Computed values

Within r²SCAN, of the electrons alone, at long wavelengths, LiNdTi$_{2}$O$_{6}$ (No. 146) is found to have a refractive index of 2.332 and a birefringence of 0.099. Tl$_{3}$GaF$_{6}$ (No. 225) was studied in r²SCAN, of the electrons alone, at long wavelengths, where its refractive index equals 1.780 and its birefringence equals 0.000. Nb$_{3}$O$_{7}$Cl (No. 62) was studied in r²SCAN, of the electrons alone, at long wavelengths, where its refractive index equals 2.254 and its birefringence equals 0.182. Ba2BiNbO6 (R-3) was studied in r²SCAN, of the electrons alone, at long wavelengths, where its refractive index equals 2.340 and its birefringence equals 0.019. In the lab, BaSi2O5 (Pnma) shows a refractive index of 1.617 (sanbornite (β, orthorhombic), at 589 nm, single value for biaxial crystal). Within r²SCAN, of the electrons alone, at long wavelengths, sanbornite (BaSi$_{2}$O$_{5}$) is found to have a refractive index of 1.621 and a birefringence of 0.028. defect chalcopyrite CdAl$_{2}$S$_{4}$ (No. 82) was studied in r²SCAN, of the electrons alone, at long wavelengths, where its refractive index equals 2.155 and its birefringence equals 0.029. IrSbAs (No. 14) was studied in r²SCAN, of the electrons alone, at long wavelengths, where its refractive index equals 4.360 and its birefringence equals 0.357. MoSi$_{2}$O$_{7}$ (No. 5) was studied in r²SCAN, of the electrons alone, at long wavelengths, where its refractive index equals 1.591 and its birefringence equals 0.071. NaNbMoO6 (R3) was studied in r²SCAN, of the electrons alone, at long wavelengths, where its refractive index equals 2.257 and its birefringence equals 0.156. K$_{2}$Be(CO$_{3}$)$_{2}$ (No. 5) was studied in r²SCAN, of the electrons alone, at long wavelengths, where its refractive index equals 1.487 and its birefringence equals 0.080. Within r²SCAN, of the electrons alone, at long wavelengths, Na4Ti11O24 (C2/m) is found to have a refractive index of 2.195 and a birefringence of 0.250. Within PBEsol, of the electrons alone, at long wavelengths, NaAlS$_{2}$ (No. 140) is found to have a refractive index of 2.205 and a birefringence of 0.159. ZnTi$_{2}$SnO$_{6}$ (No. 147) was studied in r²SCAN, of the electrons alone, at long wavelengths, where its refractive index equals 2.280 and its birefringence equals 0.201. AgLuTe$_{2}$ (No. 166) was studied in r²SCAN, of the electrons alone, where its refractive index equals 3.124 and its birefringence equals 0.133. RuSi$_{4}$P$_{4}$ (No. 1) was studied in r²SCAN, of the electrons alone, at long wavelengths, where its refractive index equals 3.670 and its birefringence equals 0.101. Ag3Ir(CN)6 (C2/m) was studied in r²SCAN, of the electrons alone, at long wavelengths, where its refractive index equals 1.809 and its birefringence equals 0.067. Within r²SCAN, of the electrons alone, CsHg$_{4}$Cl$_{5}$ (No. 8) is found to have a refractive index of 1.969 and a birefringence of 0.466. Within r²SCAN, of the electrons alone, at long wavelengths, elpasolite Cs$_{2}$NaBiCl$_{6}$ is found to have a refractive index of 1.722 and a birefringence of 0.000. Within r²SCAN, of the electrons alone, at long wavelengths, BaNdGaO$_{4}$ (No. 19) is found to have a refractive index of 2.015 and a birefringence of 0.018. Within PBEsol, of the electrons alone, at long wavelengths, TlAgTe (No. 62) is found to have a refractive index of 4.564 and a birefringence of 0.463. cubic spinel CuIn$_{5}$S$_{8}$ was studied in r²SCAN, of the electrons alone, at long wavelengths, where its refractive index equals 2.740 and its birefringence equals 0.000. Experimentally, NaVO3 (β, metamunirite, Pnma) has a refractive index of 1.78 (at 589 nm, least principal value). alpha-NaVO$_{3}$ was studied in r²SCAN, of the electrons alone, at long wavelengths, where its refractive index equals 1.780 and its birefringence equals 0.211. Within r²SCAN, of the electrons alone, at long wavelengths, CaMgZr$_{2}$N$_{4}$ (No. 119) is found to have a refractive index of 2.973 and a birefringence of 0.217. Within r²SCAN, of the electrons alone, at long wavelengths, NaZnP (P4/nmm) is found to have a refractive index of 2.805 and a birefringence of 0.459. Within r²SCAN, of the electrons alone, LiTcO$_{4}$ (No. 227) is found to have a refractive index of 1.696 and a birefringence of 0.000. PtGeS (No. 29) was studied in r²SCAN, of the electrons alone, at long wavelengths, where its refractive index equals 3.977 and its birefringence equals 0.079. Within r²SCAN, of the electrons alone, at long wavelengths, NaAlSiS4 (I-4) is found to have a refractive index of 2.038 and a birefringence of 0.010. Li$_{2}$BiInS$_{4}$ (No. 15) was studied in r²SCAN, of the electrons alone, at long wavelengths, where its refractive index equals 2.976 and its birefringence equals 0.346. Ti$_{2}$NbO$_{2}$N$_{3}$ (No. 63) was studied in r²SCAN, of the electrons alone, at long wavelengths, where its refractive index equals 3.049 and its birefringence equals 0.807.